DFT results

When monoclinic Pt₂Se₆Te₂TiZr in Cm is calculated with rev-vdW-DF2, the unit cell volume is 568.3 Å³, the number of formula units Z is 2 and the volume per atom is 23.68 Å³.
When cubic Mg₃Pd₄Sb₄ in P4̄3m is calculated with GGA-PBEsol, the volume of the unit cell (Z = 1) is 238.7 Å³.
When rhombohedral CuFeO₃ in R3̄ is calculated with PET-OMat-S (machine-learned potential), the conventional cell volume (hexagonal axes) is 305.3 Å³ and the number of formula units Z is 6.
When monoclinic Al₄AsP₃ in Cm is calculated with SevenNet-0 (machine-learned potential), the unit cell volume is 343.3 Å³ and the number of formula units Z is 2.
We ran r²SCAN+rVV10 on Ag2CdSnTe2Se2 in P1 and found that its cell volume V (Z = 1) is 242.4 Å³ and its volume per atom is 30.30 Å³.
We ran PET-OMat-S (machine-learned potential) on tetragonal Au₂MgMo in P4/mmm and found that its cell volume V is 68.26 Å³, its number of formula units Z is 1 and its volume per atom is 17.07 Å³.
When BaLaPt2Bi2 in P-3m1 is calculated with r²SCAN, the unit cell volume is 175.6 Å³ and the number of formula units Z is 1.
When LiNbSe3 in R-3c is calculated with r²SCAN, the volume of the unit cell (hexagonal axes) is 678.1 Å³ and the number of atoms in the cell is 30.
When monoclinic Bi₃PSe₃ in P2₁/m is calculated with r²SCAN+rVV10, the cell volume is 407.5 Å³, the number of formula units Z is 2 and the volume per atom is 29.11 Å³.
We ran vdW-DF-cx on tetragonal InPd₂Zn in P4/mmm and found that its volume of the unit cell is 62.50 Å³ and its number of formula units Z is 1.
When monoclinic Ge₂SrZn₂ in C2/m is calculated with MACE-MPA-0 (machine-learned potential) (remark: doubtful), the unit-cell volume (10 atoms) is 208.5 Å³.
When tetragonal AuPt in P4/mmm is calculated with r²SCAN, the conventional cell volume is 32.74 Å³, the number of formula units Z is 1 and the volume per atom is 16.37 Å³.
When lacunar spinel GaV4Se8 in F-43m is calculated with LAK, the volume of the unit cell (Z = 4) is 1115 Å³ and the volume per atom is 21.44 Å³.
We ran GGA-PBE on orthorhombic P₂PtRb₂ in Cmcm and found that its cell volume (Z = 4) is 599.6 Å³ and its volume per atom is 29.98 Å³.
When trigonal Pt₂Se₆Sn in P3̄m1 is calculated with r²SCAN+D3(BJ)+SOC, the volume of the conventional unit cell (9 atoms) is 205.4 Å³.
When triclinic C₁₅H₂₆Br₂N₂Zn in P1 is calculated with r²SCAN+rVV10, the volume of the unit cell is 406.2 Å³ and the number of atoms in the cell is 46.